Simulation summary

With r2SCAN+rVV10, we obtain for RaMg2Se3 [No. 71] an E above hull of 18 meV per atom, a cohesion energy of 3.96 eV atom⁻¹, a crystal density of 5.26 g/cc and an E_form (SOC) of -1.723 eV atom⁻¹.
Calculations on Li2VBr2Cl2 [Cmmm] with r2SCAN+U yield an E above hull of 10 meV per atom and a crystal density of 3.30 g/cc.
With r2SCAN+rVV10, we obtain for C6H4N2O7 [No. 4] an E above hull of 500 meV per atom, a cohesion energy of 4.90 eV atom⁻¹ and a crystal density of 2.05 g/cc.
Calculations on Tl2PtBrCl3 [No. 38] with r2SCAN+rVV10 yield an E above hull of 44 meV per atom, a cohesion energy of 3.22 eV atom⁻¹, a crystal density of 6.18 g/cc and an E_form (SOC) of -0.837 eV atom⁻¹.